DFT results

* SbFeO3 (space group R3m): DFT (r2SCAN) volume of the conventional unit cell (hexagonal axes) 195.6 Å³, number of atoms in the cell 15
* ZnGeN2 (space group R3m, rhombohedral): PBEsol+D3(BJ) volume of the unit cell (hexagonal axes) 137.2 Å³, number of atoms in the cell 12, volume per atom 11.43 Å³
* AgLi3Pd4Zr4 (space group Imm2, orthorhombic): PET-OMat-S (machine-learned potential) volume of the conventional unit cell (24 atoms) 422.4 Å³, volume per atom 17.60 Å³
* K3PbSe3 (space group C2/m): WC cell volume (Z = 4) 951.8 Å³, volume per atom 33.99 Å³
* AuPtNb2 (space group P4/mmm, tetragonal): DFT (r2SCAN) unit cell volume (Z = 1) 66.84 Å³, volume per atom 16.71 Å³
* Ti2ON2 (space group P1, triclinic): DFT (r2SCAN) cell volume (Z = 8) 418.8 Å³
* NbHfP2 (space group R3m, rhombohedral): DFT-PBEsol unit-cell volume (hexagonal axes) 199.2 Å³, number of formula units Z 3, volume per atom 16.60 Å³
* CoZn2CaTe4 (space group Pmn21, orthorhombic): DFT (r2SCAN) cell volume (Z = 4) 933.8 Å³
* Ru5MgSc6 (space group Immm, orthorhombic): DFT (r2SCAN) unit cell volume (24 atoms) 408.7 Å³
* HfSiC2 (space group P-4m2, tetragonal): rSCAN unit cell volume 52.26 Å³, number of formula units Z 1, volume per atom 13.07 Å³
* Ti3N4 (space group R-3m): PET-OMAD-S (machine-learned potential) volume of the conventional unit cell (hexagonal axes) 204.0 Å³, number of formula units Z 3
* HfMnCu2S4 (space group Pm, monoclinic): r²SCAN+rVV10 cell volume V (Z = 1) 144.0 Å³
* InW3 (space group P21/m, monoclinic): DFT (r2SCAN) unit cell volume (Z = 12) 890.4 Å³
* Ta2Al3Y3O14 (space group C2, monoclinic): DFT (r2SCAN) unit cell volume (44 atoms) 604.5 Å³
* SnAg2CaTe4 (space group I-42m, tetragonal): DFT (r2SCAN) unit cell volume 575.6 Å³, number of formula units Z 2, volume per atom 35.97 Å³
* V2GaMn2Se8 (space group Imm2, orthorhombic): DFT (r2SCAN) cell volume V 572.8 Å³, number of atoms in the cell 26
* Co3FeLi2O8 (space group R3m, rhombohedral): DFT-PBE cell volume V (hexagonal axes) 396.6 Å³, number of formula units Z 3
* Ni2LaP2 (space group I4/mmm, tetragonal): DFT (r2SCAN) volume of the unit cell 154.5 Å³, number of formula units Z 2, volume per atom 15.45 Å³
* In3Ir2Sc3 (space group P-62m, hexagonal): SevenNet-l3i5 (machine-learned potential) unit cell volume (8 atoms) 161.6 Å³, volume per atom 20.20 Å³
* Ni2Ca2P (space group C2/c, monoclinic): DFT (r2SCAN) volume of the unit cell 357.0 Å³, number of formula units Z 4
* In2NAs (space group P-4m2, tetragonal): DFT-PBE unit cell volume 87.80 Å³, number of formula units Z 1
* Rh3CoCa2 (space group R-3m, rhombohedral): PET-OMat-S (machine-learned potential) unit cell volume (hexagonal axes) 313.1 Å³, number of atoms in the cell 18
* Lu2Ti2N3 (space group R-3m): DFT (r2SCAN) unit cell volume (hexagonal axes) 270.9 Å³, number of atoms in the cell 21, volume per atom 12.90 Å³
* Y2SeS2 (space group C2/m, monoclinic): PET-OMat-S (machine-learned potential) cell volume V (20 atoms) 540.5 Å³, volume per atom 27.02 Å³
* HgCo3Ho3 (space group Cmcm, orthorhombic): DFT-PBE cell volume (Z = 4) 546.0 Å³, volume per atom 19.50 Å³
* TaSi2 (space group Fddd): PET-OMat-S (machine-learned potential) unit cell volume 353.3 Å³, number of formula units Z 8
* In3NiLa (space group I-4m2, tetragonal): DFT (r2SCAN) unit cell volume (10 atoms) 238.0 Å³
* LaB2N3 (space group P-62m, hexagonal): DFT (r2SCAN) volume of the unit cell (Z = 1) 68.94 Å³
* TiSc2S4 (space group Cmmm, orthorhombic): DFT (r2SCAN) conventional cell volume (Z = 2) 268.0 Å³
* Al2MgO4 spinel: DFT (r2SCAN) unit cell volume 527.0 Å³, number of formula units Z 8, volume per atom 9.410 Å³
* AlRh2Mg (space group Fm-3m, cubic): PW91 volume of the unit cell (16 atoms) 228.3 Å³
* Fe2OF3 (space group C2/m): r²SCAN+U conventional cell volume 278.6 Å³, number of formula units Z 4, volume per atom 11.61 Å³